Simulation summary

1. Ti3InO (Cmcm): r2SCAN 44 component of the elastic stiffness tensor in Voigt notation 40.7 GPa, 55 component of the elastic stiffness tensor in Voigt notation 77.0 GPa, 66 component of the elastic stiffness tensor in Voigt notation 85.4 GPa
2. Ge2As2Se5 (P-3m1): r²SCAN+rVV10 11 component of the elastic stiffness tensor in Voigt notation 108 GPa, 12 component of the elastic stiffness tensor in Voigt notation 38.3 GPa, 13 component of the elastic stiffness tensor in Voigt notation 23.8 GPa, 33 component of the elastic stiffness tensor in Voigt notation 51.0 GPa, 44 component of the elastic stiffness tensor in Voigt notation 25.7 GPa, 14 component of the elastic stiffness tensor in Voigt notation -7.9 GPa
3. Y<sub>2</sub>ScHf<sub>3</sub>N<sub>6</sub> (No. 12): r2SCAN 44 component of the elastic stiffness tensor in Voigt notation 190 GPa, 55 component of the elastic stiffness tensor in Voigt notation 160 GPa, 66 component of the elastic stiffness tensor in Voigt notation 158 GPa, 15 component of the elastic stiffness tensor in Voigt notation 11.1 GPa, 25 component of the elastic stiffness tensor in Voigt notation -7.2 GPa, 35 component of the elastic stiffness tensor in Voigt notation -6.8 GPa
4. C<sub>5</sub>NCl<sub>5</sub> (No. 7): r²SCAN+rVV10 46 component of the elastic stiffness tensor in Voigt notation -1.5 GPa
5. Ca<sub>3</sub>Ag<sub>2</sub>Zn (No. 123): r2SCAN 11 component of the elastic stiffness tensor in Voigt notation 59.4 GPa, 12 component of the elastic stiffness tensor in Voigt notation 30.3 GPa, 13 component of the elastic stiffness tensor in Voigt notation 28.6 GPa, 33 component of the elastic stiffness tensor in Voigt notation 58.0 GPa, 44 component of the elastic stiffness tensor in Voigt notation 15.5 GPa, 66 component of the elastic stiffness tensor in Voigt notation 23.9 GPa
6. CrTa<sub>2</sub>Te<sub>6</sub> (No. 2): r²SCAN+rVV10 11 component of the elastic stiffness tensor in Voigt notation 38.9 GPa, 12 component of the elastic stiffness tensor in Voigt notation 15.5 GPa, 13 component of the elastic stiffness tensor in Voigt notation 20.4 GPa, 22 component of the elastic stiffness tensor in Voigt notation 65.8 GPa, 23 component of the elastic stiffness tensor in Voigt notation 14.3 GPa, 33 component of the elastic stiffness tensor in Voigt notation 54.6 GPa
7. Ba<sub>2</sub>LaWO<sub>6</sub> (No. 14): r²SCAN+U 46 component of the elastic stiffness tensor in Voigt notation 7.9 GPa
8. Cu<sub>2</sub>Zn (No. 65): r2SCAN 11 component of the elastic stiffness tensor in Voigt notation 170 GPa, 12 component of the elastic stiffness tensor in Voigt notation 127 GPa, 13 component of the elastic stiffness tensor in Voigt notation 131 GPa, 22 component of the elastic stiffness tensor in Voigt notation 171 GPa, 23 component of the elastic stiffness tensor in Voigt notation 130 GPa, 33 component of the elastic stiffness tensor in Voigt notation 168 GPa
9. C<sub>12</sub>H<sub>12</sub>N<sub>4</sub>O<sub>4</sub>Zn (No. 2): r²SCAN+rVV10 45 component of the elastic stiffness tensor in Voigt notation 0.1 GPa, 46 component of the elastic stiffness tensor in Voigt notation -4.3 GPa, 56 component of the elastic stiffness tensor in Voigt notation -1.2 GPa
10. monoclinic La4TeSeS2 (P2/m, monoclinic): r²SCAN+rVV10 44 component of the elastic stiffness tensor in Voigt notation 60.4 GPa, 55 component of the elastic stiffness tensor in Voigt notation 60.6 GPa, 66 component of the elastic stiffness tensor in Voigt notation 39.5 GPa, 15 component of the elastic stiffness tensor in Voigt notation -28.6 GPa, 25 component of the elastic stiffness tensor in Voigt notation 28.7 GPa, 35 component of the elastic stiffness tensor in Voigt notation 0.3 GPa
11. C8H9BrF3NO (P1): r²SCAN+rVV10 45 component of the elastic stiffness tensor in Voigt notation 1.1 GPa, 46 component of the elastic stiffness tensor in Voigt notation 0.0 GPa, 56 component of the elastic stiffness tensor in Voigt notation -1.0 GPa
12. HgF (I4/mmm): r²SCAN+rVV10 11 component of the elastic stiffness tensor in Voigt notation 51.8 GPa, 12 component of the elastic stiffness tensor in Voigt notation 37.0 GPa, 13 component of the elastic stiffness tensor in Voigt notation 56.1 GPa, 33 component of the elastic stiffness tensor in Voigt notation 215 GPa, 44 component of the elastic stiffness tensor in Voigt notation 13.2 GPa, 66 component of the elastic stiffness tensor in Voigt notation 22.0 GPa
13. YMg3Cu (Cmmm): r2SCAN 11 component of the elastic stiffness tensor in Voigt notation 89.8 GPa, 12 component of the elastic stiffness tensor in Voigt notation 20.2 GPa, 13 component of the elastic stiffness tensor in Voigt notation 52.2 GPa, 22 component of the elastic stiffness tensor in Voigt notation 85.9 GPa, 23 component of the elastic stiffness tensor in Voigt notation 43.7 GPa, 33 component of the elastic stiffness tensor in Voigt notation 64.1 GPa
14. Ba<sub>6</sub>PtP (No. 12): r²SCAN+rVV10 11 component of the elastic stiffness tensor in Voigt notation 29.8 GPa, 12 component of the elastic stiffness tensor in Voigt notation 5.1 GPa, 13 component of the elastic stiffness tensor in Voigt notation 11.4 GPa, 22 component of the elastic stiffness tensor in Voigt notation 16.7 GPa, 23 component of the elastic stiffness tensor in Voigt notation 5.2 GPa, 33 component of the elastic stiffness tensor in Voigt notation 27.6 GPa
15. Pd<sub>4</sub>AgZn<sub>3</sub> (No. 47): r2SCAN 11 component of the elastic stiffness tensor in Voigt notation 165 GPa, 12 component of the elastic stiffness tensor in Voigt notation 141 GPa, 13 component of the elastic stiffness tensor in Voigt notation 146 GPa, 22 component of the elastic stiffness tensor in Voigt notation 221 GPa, 23 component of the elastic stiffness tensor in Voigt notation 98.5 GPa, 33 component of the elastic stiffness tensor in Voigt notation 222 GPa
16. Ca2MnTaO6 (P-1): r²SCAN+U 11 component of the elastic stiffness tensor in Voigt notation 288 GPa, 12 component of the elastic stiffness tensor in Voigt notation 124 GPa, 13 component of the elastic stiffness tensor in Voigt notation 112 GPa, 22 component of the elastic stiffness tensor in Voigt notation 297 GPa, 23 component of the elastic stiffness tensor in Voigt notation 115 GPa, 33 component of the elastic stiffness tensor in Voigt notation 218 GPa